Simulation summary

RhCoRu2Ni2 (space group Cm) by r2SCAN (remark: doubtful) → cell volume 295.4 Å³, number of formula units Z 4
K3Pr2HoO6 (space group C2/m) by r2SCAN → cell volume (Z = 2) 416.6 Å³
Pd6MgIn (space group Cmmm) by PET-OMAD-S (machine-learned potential) → cell volume 245.0 Å³, number of formula units Z 2
BiVSi2S2 (space group P4mm) by PBE → cell volume 106.6 Å³, number of atoms in the cell 6
2H-VS2 (space group P63/mmc) by r²SCAN+rVV10 → cell volume (6 atoms) 105.5 Å³, volume per atom 17.59 Å³
AgIr5 (space group P4/mmm) by PBEsol → cell volume (6 atoms) 86.87 Å³
Mo2Cu2O5 (space group Pmma) by r2SCAN → cell volume (72 atoms) 918.0 Å³
BiIrSe (space group P21/c) by r2SCAN → cell volume 261.2 Å³, number of formula units Z 4